Simulation summary

B4PdSc (Pbam, no. 55); r²SCAN; absorption of a small sphere in water (400 to 700 nm): 14 μm²/μm³; absorption of a small sphere in water (700 to 1350 nm): 7.8 μm²/μm³
C2SnTi4Zn (P-6m2, no. 187); r²SCAN; absorption of a small sphere in water (400 to 700 nm): 14 μm²/μm³; absorption of a small sphere in water (700 to 1350 nm): 5.7 μm²/μm³
YPb2 (Cmcm); r²SCAN; absorption of a small sphere in water (400 to 700 nm): 17 μm²/μm³; absorption of a small sphere in water (700 to 1350 nm): 4.5 μm²/μm³
Au3CaIn3 (Pmmn, no. 59); r²SCAN; absorption of a small sphere in water (400 to 700 nm): 17 μm²/μm³; absorption of a small sphere in water (700 to 1350 nm): 3.2 μm²/μm³